Calculated properties

Task: estimate the r²SCAN result for Co2LaSi [P6_3/mmc, #194].
Answer: La 5d orbital occupancy per atom 2.2, occupied La 5d band center relative to the Fermi level -2.28 eV, La 4f orbital occupancy per atom 0.2, occupied La 4f band center relative to the Fermi level -1.92 eV, Co 3d orbital occupancy per atom 7.8 and occupied Co 3d band center relative to the Fermi level -2.73 eV

Task: estimate the r2SCAN with the coupling to phonons result for Sc3Se2S2 [C2/m].
Answer: Sommerfeld coefficient γ (r2SCAN, SOC-corrected where applicable) 7.77 mJ/(mol K²)

Q: What does r²SCAN give for GaCuIrMg [F-43m, #216]?
A: The shear modulus is 34.2 GPa, the Young's modulus is 95.3 GPa, the Poisson's ratio is 0.39, the density ρ is 10.4 g/cc, the K is 151 GPa and the universal anisotropy index A^U is 15.

Task: estimate the r2SCAN+rVV10 with HSE06 band edges result for a film of LaPb3(100) on Si(100) (remark: this method failed a lab check: a barrier's change between two metals on one substrate).
Answer: barrier height ΦBn 0.549 eV and barrier height ΦBp 0.566 eV

Task: estimate the r²SCAN result for IrZnRa2O6 [Fm-3m, #225].
Answer: E_hull 3 meV atom⁻¹, cohesive energy 4.76 eV/atom, density ρ 9.65 g/cc and formation energy per atom including spin-orbit coupling -1.914 eV/atom

Q: What does r2SCAN+rVV10 with HSE06 band edges give for As on In's site in In4As3P [P-43m]?
A: The 0–0 transition energy for electron capture starting from charge state +2 is 0.37 eV, the reorganization energy for electron capture by the q = +2 defect is 0.20 eV, the mean energy of the phonons coupled to electron capture by a center of charge +2 is 26 meV, the Huang–Rhys factor (lower bound) for electron capture in the +2 charge state is 7.8 and the classical barrier for nonradiative electron capture in the +2 charge state is 0.04 eV.

Q: What does MACE-MPA-0 (machine-learned potential) give for GaMo2C MAX phase ((0001)-plane biaxial strain: +2%) (remark: without LO-TO splitting)?
A: The ω_max(Γ) is 354 cm^-1.

Task: estimate the r²SCAN result for Cr migration by the interstitial mechanism in Si2N2O [Cmc21] (orthorhombic, charge +2, unpaired electrons: 4).
Answer: [0 0 1] migration barrier 0.30 eV

Q: What does r²SCAN give for PtCo [P4/nmm, #129]?
A: The calculated electronic band gap Eg with SOC included is 0.00 eV.
Experimentally, PtCo (phase not stated) has a band gap of 0 eV (metallic, no gap).

Q: What does r2SCAN+rVV10 with HSE06 band edges give for Br on Se's site in As2Se3 [P-1] (site 2i at 0.32 0.78 0.89)?
A: The 0–0 transition energy for electron capture starting from charge state +1 is 1.07 eV, the reorganization energy for electron capture by the q = +1 defect is 0.54 eV, the mean energy of the phonons coupled to electron capture by a center of charge +1 is 11 meV, the Huang–Rhys factor (lower bound) for electron capture in the +1 charge state is 48.7, the classical barrier for nonradiative electron capture in the +1 charge state is 0.14 eV and the Eem (radiative e⁻ capture, initial charge +1) is 0.54 eV.

Task: estimate the r2SCAN + SOC result for holes in the valence band of chalcopyrite GaAgTe2 (remark: The undoped crystal's own electrons and holes change the coefficient by 10 μV/K or more up to 10¹⁸ per cm³ at 900 K, and the second set's often at heavier doping and lower temperature too. Those values hang on the gap, and on giving electrons and holes the same relaxation time. r2SCAN usually makes a gap too narrow. HSE06 gives these bands a gap of 1.05 eV).
Answer: (PF/τ)_max (300 K) 5.0 ×10¹⁰ W/(m K² s), (PF/τ)_max (600 K) 16 ×10¹⁰ W/(m K² s) and (PF/τ)_max (900 K) 29 ×10¹⁰ W/(m K² s)

Task: estimate the r²SCAN result for L12 Pd3V.
Answer: density ρ 10.52 g/cc, energy above the lowest-energy combination of other phases 8 meV atom⁻¹ and cohesive energy 4.51 eV/atom

Q: What does r²SCAN give for Ag11Ba3 [Immm, #71]?
A: The first-neighbor distance r(Ag–Ag) is 2.81 Å and the NN Ba–Ag separation is 3.31 Å.

Q: What does r2SCAN+rVV10 give for a-Si22.2P9.5O68.3 (remark: a learned potential made the glass)?
A: The Cahill-Watson-Pohl minimum thermal conductivity at room temperature is 1.0 W/m·K, the high-temperature minimum thermal conductivity (Cahill model) is 1.2 W/m·K, the vL is 5.70 km s⁻¹ and the vT is 3.33 km s⁻¹.

Task: estimate the r²SCAN result for Cu2GeO3 [Cc, #9].
Answer: u_rms(Cu) along a at 298 K 0.139 Å, rms displacement of Cu along the b axis at 298 K 0.146 Å, root mean square atomic displacement (Cu, ∥ c, 298 K) 0.136 Å, u_rms(Ge) along a at 298 K 0.099 Å, rms displacement of Ge along the b axis at 298 K 0.101 Å and root mean square atomic displacement (Ge, ∥ c, 298 K) 0.085 Å

Q: What does r²SCAN give for Ac4O8PCl [Pmn2_1, #31]?
A: The NN P–O separation is 1.54 Å, the NN Ac–O separation is 2.43 Å and the NN O–Cl separation is 3.19 Å.